| Crystal | Symmetry | System | Functional | Mean IS (vs. InSb) [mm/s] |
|---|---|---|---|---|
| TiZnSb2O6 | P1 | 121Sb Mössbauer resonance | r²SCAN | -5.37 |